At the r2SCAN+rVV10 level, C8H18ClLiN2O4 (Fdd2, orthorhombic) shows a mean phonon frequency (Li) of 444 cm-1, a mean phonon frequency (C) of 826 cm-1, a mean phonon frequency (O) of 478 cm-1, a mean phonon frequency (N) of 841 cm-1, a mean phonon frequency (H) of 1692 cm-1 and a mean phonon frequency (Cl) of 95 cm-1.